* MnMgCu$_{2}$S$_{4}$ [I$\bar{4}$2m, #121]: r2SCAN + spin-orbit coupling local orbital moment on Cu for spin quantisation along the c axis 0.030 μ_B, orbital contribution to the Cu magnetic moment with spins oriented along the a axis 0.029 μ_B
* GaInAu$_{3}$Sb [P2$_{1}$/m, #11]: r²SCAN Ga quadrupolar coupling magnitude 15.1 MHz, highest-frequency Ga NQR line 7.67 MHz, zz component of the Sb electric-field-gradient tensor in its principal axis system 3.57 ×10²¹ V/m², η$_{Q}$(Sb) 0.20, Sb quadrupolar coupling magnitude 46.8 MHz, highest-frequency Sb NQR line 13.9 MHz
* MoSn$_{3}$F$_{9}$ [Cc, #9]: HSE06 calculated E$_{gap}$ 3.17 eV
* TaHfSi [Ima2, #46]: PBEsol ΔH$_{f}$ -0.69 eV per atom